Calculated properties

| Formula | Space group | Theory | Remark | Result |
|---|---|---|---|---|
| trigonal Co2 Fe1 Mn1 Ni8 | P3̄1m | HISS | another spin order may be lower | magnetic moment 17.34 μB/formula unit |
| Mo3Sb7 | Im-3m | r2SCAN0 | - | total magnetic moment per formula unit 2.0 μB |
| orthorhombic Ir2 O8 Ru1 Ta1 | Cmm2 | DFT (PBEsol) | - | magnetic moment 0.27 μB per formula unit |
| B2 PdZn | Pm-3m | r2SCAN meta-GGA | - | total magnetic moment per formula unit 0.00 μB |
| rhombohedral Al1 S1 | R3m | HSE06 hybrid DFT | - | net magnetic moment 0.00 μB per formula unit |
| orthorhombic Co1 Ir1 La4 | Cmmm | r2SCAN meta-GGA | - | magnetic moment per formula unit 0.00 μB |
| rhombohedral Na1 Sb1 Se2 | R3̄m | r2SCAN+rVV10 | - | net moment per formula unit 0.00 μB |
| FrLi2Al6Sb3Te6 | P-4m2 | r2SCAN+D4 | - | total magnetic moment 0.00 μB per formula unit |